DFT results

According to r2SCAN+rVV10, RbAgAuBr6 [P1] has an average Bader volume per Rb atom of 29.6 Å³, an average Bader volume per Ag atom of 21.3 Å³, an average Bader volume per Au atom of 21.5 Å³ and an average Bader volume per Br atom of 36.7 Å³.

At the r2SCAN level, TiNbPdZn [P4mm] shows a log-log slope of magnetic moment versus volume of 1.11.

According to r2SCAN+rVV10, orthorhombic C4H4AgN3O2 [Pca21] has a CBM effective mass of 11.00 m₀.

According to r2SCAN, a (110)-oriented garnet-type Ca3Lu2Ge3O12 surface has a surface formation energy of 1.77 J/m².

At the r2SCAN level, orthorhombic KTb2CuS4 [Cmcm] (at a temperature of 600 K) shows a phonon frequency below which 50% of the heat is carried of 44 cm-1 and a phonon frequency below which 90% of the heat is carried of 91 cm-1.

According to r2SCAN, hexagonal ordered Hf2Sn0.5Ge0.5N [P-6m2] has a Hf 5d PDOS at EF (states/eV/Hf atom) of 0.52, a Sn 5s PDOS at EF (states/eV/Sn atom) of 0.036, a Sn 5p PDOS at EF (states/eV/Sn atom) of 0.19, a Ge 4s PDOS at EF (states/eV/Ge atom) of 0.024, a Ge 4p PDOS at EF (states/eV/Ge atom) of 0.27 and a N 2p PDOS at EF (states/eV/N atom) of 0.083.

According to r2SCAN, monoclinic Sc4RhPt5 [C2/m] has a product of resistivity and electron mean free path along the least favourable axis of 22.6 ×10⁻¹⁶ Ω m².

At the r2SCAN+D3(BJ) level, monoclinic ordered K0.5Na0.5NbO3 [Pm] ((001) in-plane biaxial strain of -2.25%, no out-of-plane cell relaxation) shows a calculated Eg (direct) of 3.138 eV.

According to r2SCAN+rVV10 with HSE06 band edges, the point defect Mg_Cu in chalcopyrite copper aluminium ditelluride (at the allowed chemical potentials that minimize its formation energy) has an energy of formation for net charge +1 with the electron chemical potential at the VBM of -0.11 eV and an energy of formation for net charge -1 with the electron chemical potential at the VBM of 3.60 eV.

According to r2SCAN, rhombohedral Ca2Pd6SiB [R-3m] has an interband imaginary permittivity ε″ at 0.5 eV of 72, an interband imaginary permittivity ε″ at 0.75 eV of 42, an interband imaginary permittivity ε″ at 1 eV of 27, an interband imaginary permittivity ε″ at 1.25 eV of 19, an interband imaginary permittivity ε″ at 1.5 eV of 12 and an interband imaginary permittivity ε″ at 2 eV of 19.

At the HSE06 level, a (01-12)-oriented rhombohedral Sr3CoIrO6 surface [R-3c] (outermost layer half a layer of SrCo, subsurface O, from the bulk band edges) shows a surface IP of 3.04 eV.

At the r2SCAN+U level, monoclinic chromous fluoride (CrF2) [P21/c] shows a Curie temp. of 32 K, a T_ord (mean field) of 47 K, a ΘCW of 47 K, a bandwidth of spin-wave excitations of 12 meV, a spin-wave stiffness constant D of 11 meV Å² and an A_exch of 0.47 pJ/m.

At the HSE06 level, the point defect V_O in Al3NO3 glass (remark: this method missed its lab check in oxides; a learned potential made the glass) shows a SD of vertical charge transition level from E_VBM across defect sites (q: +1 → +2) of 0.62 eV, a SD of vertical charge transition level from E_VBM across defect sites (q: +1 → 0) of 0.57 eV, a SD of vertical charge transition level from E_VBM across defect sites (q: 0 → +1) of 0.81 eV, a SD of vertical charge transition level from E_VBM across defect sites (q: -1 → 0) of 0.27 eV and a SD of vertical charge transition level from E_VBM across defect sites (q: -2 → -1) of 0.43 eV.

According to r2SCAN, tetragonal ScPd3In2 [P4/mmm] has a bare Drude plasma energy of 5.83 eV, a lowest principal unscreened plasma frequency of 5.16 eV, a lowest bulk plasmon energy of 11.86 eV, a plasmonic figure of merit −ε′/ε″ at 633 nm of 0.30, a total solar absorptance of an opaque surface of 39 % and a T_lum (film thickness 10 nm) of 37 %.

At the r2SCAN+rVV10 level, P6/mmm YB2(10-10) on R-3m Sb2Te3(0001) (remark: this method failed a lab check: work of separation) shows a work of separation per unit area of 1.78 J/m².

At the r2SCAN level, MgFeB4 [Cmmm] shows an incompressibility of 207 GPa.

According to r2SCAN+rVV10, CsTl2Sn2Cl7 [Imm2] has an electric field gradient Vzz at Cs of -4.53 ×10²¹ V/m², a cesium electric field gradient (EFG) asymmetry parameter of 0.39, an unsigned quadrupole coupling constant (QCC) of Cs of 0.375 MHz, a highest ν_NQR(Cs) of 0.079 MHz, an electric field gradient Vzz at Tl of 7.09 ×10²¹ V/m² and a thallium electric field gradient (EFG) asymmetry parameter of 0.78.

According to r2SCAN, SrPdPt2 [R-3m] has a DOS at EF of 0.64 per eV per atom.

At the r2SCAN+rVV10 level, triclinic TaPo2Cl6 [P-1] shows an average Bader volume per Ta atom of 10.8 Å³, an average Bader volume per Po atom of 36.5 Å³ and an average Bader volume per Cl atom of 29.2 Å³.

At the r2SCAN shifted to the HSE06 gap level, monoclinic K2AmF7 [C2/c] shows a calculated blueshift of the absorption onset from the bandgap of 0.05 eV, a direct optical absorption onset E_onset at 10 μm⁻¹ of 2.55 eV, an α_dir(589 nm) of 0.00 per μm and a photovoltaic efficiency limit of a 0.5 μm film from direct optical transitions of 14.4 %.

According to r2SCAN+rVV10, Fm-3m Mg2Ge(111) on I-42d CuPN2(100) has a work of separation per unit area of 2.67 J/m², a shortest nearest-neighbour distance across the interface of 2.00 Å and an interface dipole potential step ΔV of -1.98 eV.

According to r2SCAN+rVV10, a rock-salt HoS(100)/rock-salt CdO(100) junction has a shortest nearest-neighbour distance across the interface of 2.13 Å and an interface dipole potential step ΔV of -0.85 eV.

At the rev-vdW-DF2 level, a (11-20)-oriented rhombohedral Sc2SbTe surface [R3m] (4.0 Å thick) shows a work function of 4.26 eV.

At the r2SCAN+rVV10 level, AlGe2As [Pmm2] shows a density of 4.50 g/cc, a formation energy with respect to competing phases of 54 meV atom⁻¹ and a cohesive energy of 3.98 eV atom⁻¹.